| Crystal | Symmetry | Method | Result |
|---|---|---|---|
| AgCrSe2 | R-3m, no. 166 | r2SCAN + spin-orbit coupling | orbital moment of Se for a-axis magnetisation 0.002 μ_B |
| YCo2Ga3 | Cmcm, no. 63 | r2SCAN + spin-orbit coupling | orbital magnetic moment of cobalt with spins along the b axis 0.045 μ_B |
| Co2Ni8Pd | C2/m, no. 12 | r2SCAN + spin-orbit coupling | orbital moment μL of Co with magnetisation parallel to [304] 0.079 μ_B |
| Hf2CoB2 | Cmmm | r2SCAN + spin-orbit coupling | orbital magnetic moment of cobalt with spins along the b axis 0.074 μ_B; orbital moment of Co for a-axis magnetisation 0.081 μ_B |
| Sr2CoZnN | P4/mmm, no. 123 | r2SCAN + spin-orbit coupling | orbital magnetic moment of cobalt with spins along c 0.037 μ_B; orbital magnetic moment of zinc with spins along c -0.003 μ_B; orbital moment of Co for a-axis magnetisation 0.055 μ_B; orbital moment of Zn for a-axis magnetisation -0.002 μ_B |
| NiMn2N2 | I4/mmm, no. 139 | r2SCAN + spin-orbit coupling | orbital magnetic moment of nickel with spins along c 0.009 μ_B; orbital moment μL of Ni with magnetisation parallel to [110] 0.007 μ_B |
| MnCoZn2 | I4/mmm, no. 139 | r2SCAN + spin-orbit coupling | orbital magnetic moment of cobalt with spins along c 0.047 μ_B; orbital moment of Co for a-axis magnetisation 0.054 μ_B |
| NbMoCo6 | P-6m2, no. 187 | r2SCAN + spin-orbit coupling | orbital magnetic moment of niobium with spins along c -0.006 μ_B; orbital moment of Nb for a-axis magnetisation -0.004 μ_B |
| TiV2Co | Immm, no. 71 | r2SCAN + spin-orbit coupling | orbital moment of V for a-axis magnetisation -0.003 μ_B; orbital magnetic moment of vanadium with spins along c -0.001 μ_B |
| MnIn(BO3)2 | P-1, no. 2 | r2SCAN + spin-orbit coupling | Mn orbital moment for magnetization along [1 −0.96 −0.47] -0.025 μ_B |
| V4CoAuC2 | P-6m2, no. 187 | r2SCAN + spin-orbit coupling | orbital moment of Co for a-axis magnetisation 0.064 μ_B; orbital moment μL of Co with magnetisation parallel to [120] 0.064 μ_B |
| Ti4Co3Ni | R-3m, no. 166 | r2SCAN + spin-orbit coupling | orbital magnetic moment of nickel with spins along c 0.030 μ_B; orbital moment of Ni for a-axis magnetisation 0.030 μ_B |
| KGdTeSe | R3m, no. 160 | r2SCAN + spin-orbit coupling | orbital moment μL of Gd with magnetisation parallel to [2 1 −4] 0.019 μ_B |
| BaCoSb2 | Cmcm, no. 63 | r2SCAN + spin-orbit coupling | Co orbital moment for magnetization along [−0.03 0.04 1] 0.118 μ_B |
| ZrTiMn2 | P4/mmm, no. 123 | r2SCAN + spin-orbit coupling | orbital magnetic moment of titanium with spins along c -0.009 μ_B |
| YCo4Si2 | P42/mnm, no. 136 | r2SCAN + spin-orbit coupling | orbital magnetic moment of cobalt with spins along c 0.075 μ_B; orbital moment of Co for a-axis magnetisation 0.061 μ_B |
| Sc3ZrCo | C2/m | r2SCAN + spin-orbit coupling | orbital magnetic moment of cobalt with spins along the b axis 0.044 μ_B |
| NiPS | P213 | r2SCAN + spin-orbit coupling | orbital moment of Ni for a-axis magnetisation 0.020 μ_B |
| Cr4VTe8 | P-3m1, no. 164 | r2SCAN + spin-orbit coupling | orbital magnetic moment of vanadium with spins along c -0.026 μ_B; orbital moment of V for a-axis magnetisation -0.022 μ_B |
| Ag2MnInS4 | I-4, no. 82 | r2SCAN + spin-orbit coupling | orbital magnetic moment of sulfur with spins along c -0.002 μ_B; orbital moment of S for a-axis magnetisation -0.003 μ_B |
| NbMnRh2 | Pmmn, no. 59 | r2SCAN + spin-orbit coupling | orbital magnetic moment of niobium with spins along c -0.008 μ_B; orbital magnetic moment of niobium with spins along the b axis -0.005 μ_B; orbital magnetic moment of rhodium with spins along the b axis 0.002 μ_B |
| Ni14IrPt | Amm2, no. 38 | r2SCAN + spin-orbit coupling | orbital moment of Ir for a-axis magnetisation 0.041 μ_B; orbital moment of Pt for a-axis magnetisation 0.043 μ_B; orbital magnetic moment of iridium with spins along c 0.048 μ_B; orbital magnetic moment of platinum with spins along c 0.057 μ_B |
| W2MnFe3 | P63/mmc, no. 194 | r2SCAN + spin-orbit coupling | orbital magnetic moment of manganese with spins along c 0.030 μ_B; orbital magnetic moment of iron with spins along c 0.057 μ_B; orbital moment of Fe for a-axis magnetisation 0.089 μ_B |
| Mg3NiPd12 | P4/mmm, no. 123 | r2SCAN + spin-orbit coupling | orbital magnetic moment of nickel with spins along c 0.083 μ_B; orbital moment of Ni for a-axis magnetisation 0.101 μ_B |
| HfFeIr4Zn2 | P4/mmm | r2SCAN + spin-orbit coupling | orbital magnetic moment of hafnium with spins along c 0.000 μ_B; orbital magnetic moment of iron with spins along c 0.090 μ_B |
| Na5CoO2S | P4/mmm, no. 123 | r2SCAN + spin-orbit coupling | orbital magnetic moment of cobalt with spins along c 0.010 μ_B; orbital moment of Co for a-axis magnetisation 0.071 μ_B |
| Co2Rh7 | P-31m, no. 162 | r2SCAN + spin-orbit coupling | orbital magnetic moment of cobalt with spins along c 0.094 μ_B; orbital moment μL of Co with magnetisation parallel to [1 −1 0] 0.081 μ_B |
| MnCo2Zn2 | R-3m, no. 166 | r2SCAN + spin-orbit coupling | orbital magnetic moment of cobalt with spins along c 0.048 μ_B; orbital moment of Co for a-axis magnetisation 0.060 μ_B |
| HfFe4Ag | F-43m, no. 216 | r2SCAN + spin-orbit coupling | orbital moment of Hf for a-axis magnetisation -0.042 μ_B; orbital moment of Fe for a-axis magnetisation 0.042 μ_B; orbital moment of Ag for a-axis magnetisation -0.012 μ_B |
| CrNiRuRh | Pmmm, no. 47 | r2SCAN + spin-orbit coupling | orbital moment of Cr for a-axis magnetisation -0.005 μ_B; orbital moment of Ni for a-axis magnetisation 0.052 μ_B; orbital magnetic moment of chromium with spins along the b axis 0.001 μ_B; orbital magnetic moment of nickel with spins along the b axis 0.049 μ_B |
| NbCo2Rh | P4/mmm, no. 123 | r2SCAN + spin-orbit coupling | orbital magnetic moment of cobalt with spins along c 0.056 μ_B; orbital moment of Nb for a-axis magnetisation -0.008 μ_B; orbital moment of Co for a-axis magnetisation 0.052 μ_B |
| W2Ni3Si Laves phase | - | r2SCAN + spin-orbit coupling | orbital magnetic moment of nickel with spins along c 0.033 μ_B; orbital moment of W for a-axis magnetisation -0.015 μ_B; orbital moment of Ni for a-axis magnetisation 0.022 μ_B |